DFT results

| Crystal | Symmetry | Case | Functional | Remark | Result |
|---|---|---|---|---|---|
| P63/mmc Tc(0001) on C2/c Al2Ge2O7(11-1) | - | - | r2SCAN+rVV10 | this method failed a lab check: work of separation | work of separation 1.13 J m-2 |
| ZnPO3F | P-1 | - | r²SCAN | - | energy above hull (E_hull) 0.0 meV atom⁻¹; E_coh 4.70 eV/atom; crystallographic density Dx 3.27 g/cc |
| RbV3Sb5 | P6/mmm | - | r2SCAN+rVV10 | - | interband contribution to ε2 at 3 eV 11; interband contribution to ε2 at 5 eV 10 |
| TiZn | P4/mmm | - | r²SCAN | - | electronic DOS at the Fermi energy 0.50 per eV per atom |
| Cu2CdSnTe3S | Cm | temperature: 300 K | r2SCAN+rVV10 | - | a-axis lattice thermal conductivity 4.4 W/m·K; lattice thermal conductivity κl in the b direction 4.1 W/m·K; κL,c 3.7 W/m·K |
| La5Ni2Pd5 | C2/m | - | r²SCAN | - | La 5d electron count per atom (filled states) 2.1; occupied La 5d band centre relative to EF -2.32 eV; La 4f electron count per atom (filled states) 0.2; occupied La 4f band centre relative to EF -2.14 eV; Ni 3d electron count per atom (filled states) 8.9; occupied Ni 3d band centre relative to EF -1.48 eV |
| HoTe2O5Cl | P-1 | - | r2SCAN+rVV10 | 4f levels left out | energy above hull (E_hull) 0.0 meV atom⁻¹; crystallographic density Dx 6.11 g/cc; formation energy E_f calculated with spin–orbit coupling (SOC) -2.006 eV/atom |
| WMo2S6 | P-6m2 | - | HSE | - | calculated direct band gap 1.92 eV; calculated band gap with SOC 1.40 eV; calculated smallest direct gap including spin–orbit coupling (SOC) 1.66 eV |
| TiCuGeAs | P4/nmm | - | r²SCAN | - | electric field gradient Vzz at As 9.53 ×10²¹ V/m²; η of the EFG at As 0.00; size of the As NMR quadrupolar coupling CQ 71.6 MHz; frequency of the uppermost As NQR line 35.8 MHz |
| Ba2YS3 | C2/m | temperature: 300 K | r2SCAN+rVV10 | - | cutoff frequency for 50% of the phonon heat transport in 100 nm grains 58 1/cm; cutoff frequency for 90% of the phonon heat transport in 100 nm grains 97 1/cm |
| Ti5MoC6 | C2/m | - | r²SCAN | - | maximum ρλ over the transport axes 15.5 ×10⁻¹⁶ Ω m² |
| Cu2GaAlS4 | I-4 | - | r²SCAN | - | lowest ω_opt(Γ) (< 0 if imaginary) 83.02 1/cm; average electronic part of the relative permittivity 6.651; lattice contribution to the c-axis thermal conductivity at room temperature 8.279 W/m·K; polarization-averaged long-wavelength refractive index 2.579 |
| Ag3AsSe4 | I-42m | - | r2SCAN+rVV10 | - | reflectance at a wavelength of 450 nm 32 %; reflectance at a wavelength of 550 nm 28 %; reflectance at a wavelength of 633 nm 23 %; reflectance at a wavelength of 650 nm 22 % |
| Ge/Al0.125Ga0.875As on GaAs(110) | - | - | HSE06 with spin–orbit coupling | - | barrier height for holes going from Ge to Al0.125Ga0.875As 0.674 eV; calculated energy gap of Ge 0.711 eV; calculated energy gap of Al0.125Ga0.875As 1.44 eV |
| NbMoIr2 | P4/mmm | - | r²SCAN | - | incompressibility 303 GPa |
| CsMg2In2Cl7 | R32 | - | r2SCAN+rVV10 | - | size of the Mg NMR quadrupolar coupling CQ 5.62 MHz; frequency of the uppermost Mg NQR line 1.69 MHz; electric field gradient Vzz at In -8.93 ×10²¹ V/m²; η of the EFG at In 0.00; size of the In NMR quadrupolar coupling CQ 167 MHz; frequency of the uppermost In NQR line 27.8 MHz |
| HfCl2 | R3m | - | PET-OMat-S+D3(BJ) (machine-learned potential) | - | volume per atom 21 A^3/atom |
| ZnO–MgZnO (18.75% Mg) heterointerface grown on Cd0.25Zn0.75O(0001) | - | - | HSE06 with spin–orbit coupling | - | barrier height for electrons going from ZnO to Mg0.1875Zn0.8125O 0.258 eV; calculated energy gap of ZnO 2.47 eV; calculated energy gap of Mg0.1875Zn0.8125O 2.87 eV |
| Rb2U2SnTe6 | C2/m | - | r2SCAN+rVV10 | - | Bader volume averaged over Rb sites 30.8 Å3; Bader volume averaged over U sites 23.2 Å3; Bader volume averaged over Sn sites 25.9 Å3; Bader volume averaged over Te sites 49.0 Å3 |
| Ni2Pt | Fmm2 | - | r²SCAN | - | total DOS at the Fermi energy calculated with SOC 1.11 per eV per atom; atomisation energy per atom including spin-orbit effects 4.83 eV/atom |
| SrSnSiO5 | C2/c | (1 0 0) slab, terminated by O over O and SrSnSiO, from the bulk band edges | r²SCAN | - | VBM depth below vacuum 6.9 eV |
| Cu2InMnSe4 | I-42m | - | PET-OMat-S (machine-learned potential) | - | volume per atom 24 A^3/atom |
| HgZnSe2 | Pna2_1 | nitrogen dopant on a selenium site, 4a site at x = 0.07, y = 0.61, z = 0.65, growth conditions giving the lowest defect formation energy | r2SCAN+rVV10 with HSE06 band edges | - | formation energy at the VBM for charge state 0 3.90 eV; formation energy at the VBM for charge state -1 3.95 eV |
| wolframite InNbO4(010) deposited on monoclinic Nb2O5(111) | - | - | r2SCAN+rVV10 with HSE06 band edges | - | barrier height for holes going from InNbO4 to Nb2O5 -0.205 eV; barrier height for electrons going from Nb2O5 to InNbO4 0.557 eV |